Computed values

## SrLaPt2 (P21/m, monoclinic)
r²SCAN results
electronic DOS at the Fermi energy: 0.48 per eV per atom

## Sc3CBi (Cmmm, orthorhombic)
r²SCAN results
electronic DOS at the Fermi energy: 0.50 per eV per atom

## CeIr3Si2 (Imma)
r²SCAN results
electronic DOS at the Fermi energy: 0.53 per eV per atom

## RhAl6Si2 (P-62m)
r²SCAN results
electronic DOS at the Fermi energy: 0.17 per eV per atom

## FeCoGeSi (P21, monoclinic)
r²SCAN results
electronic DOS at the Fermi energy: 0.30 per eV per atom

## MgTiPdIn (P4mm, tetragonal)
r²SCAN results
electronic DOS at the Fermi energy: 0.58 per eV per atom

## MnAu4 (I4/m, tetragonal)
r²SCAN results
electronic DOS at the Fermi energy: 0.29 per eV per atom

## Y3Au4Al7 (C2/m, monoclinic)
r²SCAN results
electronic DOS at the Fermi energy: 0.28 per eV per atom

## TiPd3Al (Cmcm, orthorhombic)
r²SCAN results
electronic DOS at the Fermi energy: 0.54 per eV per atom

## La5MgS8 (I-4, tetragonal)
r²SCAN results
electronic DOS at the Fermi energy: 0.39 per eV per atom

## CeNi5Si2 (Immm, orthorhombic)
r²SCAN results
electronic DOS at the Fermi energy: 0.76 per eV per atom

## V12Al3Sb (Pmmm, orthorhombic)
r²SCAN results
electronic DOS at the Fermi energy: 1.22 per eV per atom

## CuAuSbTe (R-3m)
r²SCAN results
electronic DOS at the Fermi energy: 0.47 per eV per atom

## Y3Mg9Ag2 (Immm, orthorhombic)
r²SCAN results
electronic DOS at the Fermi energy: 0.65 per eV per atom

## SrYNi2As2 (P-3m1, trigonal)
r²SCAN results
electronic DOS at the Fermi energy: 0.28 per eV per atom

## Y2PdPtIn4 (Amm2)
r²SCAN results
electronic DOS at the Fermi energy: 0.38 per eV per atom